| compound | space group | system | theory | result | lab value |
|---|---|---|---|---|---|
| orthorhombic Sc2Zn5Ga | Cmcm, No. 63 | - | r²SCAN | nearest neighbours (Zn–Ga) 2.41 Å; nearest neighbours (Zn–Zn) 2.45 Å; nearest neighbours (Sc–Zn) 2.90 Å | - |
| Cu3Au-type Pt3Pb | - | (2 1 1) surface plane | r²SCAN | work function 4.5 eV | - |
| NaAgRhCl6 | P-31c | - | r²SCAN | electrons per atom (filled shells, Ag 4d) 9.8; band centre from the Fermi level (filled shells, Ag 4d) -2.30 eV; electrons per atom (filled shells, Rh 4d) 7.5; band centre from the Fermi level (filled shells, Rh 4d) -2.62 eV; electrons per atom (filled shells, Cl 3p) 5.4; band centre from the Fermi level (filled shells, Cl 3p) -2.35 eV | - |
| monoclinic LaYAu4 | C2/m, No. 12 | - | r²SCAN | reflectance (450 nm) 45 %; reflectance (550 nm) 45 %; reflectance (633 nm) 49 %; reflectance (650 nm) 50 % | - |
| monoclinic CsRb2ZrCl8 | P2/m, No. 10 | - | r²SCAN+rVV10 | volume 30 Å³ per atom | - |
| CaAg2GeF8 | P2/m | - | HSE | theoretical least direct gap 3.70 eV; theoretical band gap with spin-orbit coupling 3.64 eV | - |
| cubic ordered Hf0.25Ti0.75C | Pm-3m, No. 221 | - | r²SCAN | mean on site force constant (Hf) 404 N/m; mean on site force constant (Ti) 248 N/m; mean on site force constant (C) 242 N/m | - |
| orthorhombic Zn2AlO2N | Cmc21, No. 36 | temp. 300 K | r²SCAN | frequency below which heat is carried in 100 nm grains (50%) 94 cm-1; frequency below which heat is carried in 100 nm grains (90%) 184 cm-1 | - |
| rhombohedral Rh | R-3m, No. 166 | external pressure of 4.5 GPa | r²SCAN | lattice constant a 2.680 Å; lattice constant c 19.67 Å; density 12.57 g/cm³; mean distance to the nearest neighbour 2.668 Å; shortest distance from Rh to its first shell of neighbours 2.668 Å; longest distance from Rh to its first shell of neighbours 2.696 Å | Rh (fcc, Fm-3m) at ambient pressure: density = 12.4 g/cm³ (298 K) |
| cubic NbCoNi4 | F-43m, No. 216 | - | r²SCAN | field gradient Vzz (Nb) 0.00 ×10²¹ V/m²; field gradient Vzz (Co) 0.00 ×10²¹ V/m²; field gradient Vzz (Ni) -1.64 ×10²¹ V/m²; field gradient's asymmetry (Ni) 0.00; quadrupole coupling size (Ni) 6.43 MHz; highest NQR line (Ni) 3.22 MHz | - |
| monoclinic Y2OBr3 | C2/m, No. 12 | - | r²SCAN+rVV10 | field gradient Vzz (O) -1.40 ×10²¹ V/m²; field gradient's asymmetry (O) 0.54; quadrupole coupling size (O) 0.868 MHz; highest NQR line (O) 0.248 MHz | - |
| monoclinic Ca2MgNpO6 | P21/c, No. 14 | - | r²SCAN+U | energy of formation -3.2 eV per atom | - |